Calculated properties

crystal  symmetry  functional  square of the largest thickness-shear coupling factor k [%]  maximum effective transverse piezoelectric stress constant of a clamped thin film [C/m²]  maximum harvesting FOM (e_31,f)²/(ε_0ε_r) [GPa]
Ba2CoSi2O7  P-421m  r²SCAN+U and HSE06  0.1  0.09  0.1
Cu3NbTe3Se  R3m, #160  r²SCAN+rVV10 and r²SCAN  0.6  0.15  0.27
MgTaNbO6  P21212  DFT-r2SCAN  0.0  0.04  0.01
CuAlSiSe4  I-4, #82  DFT-r2SCAN  0.3  0.12  0.18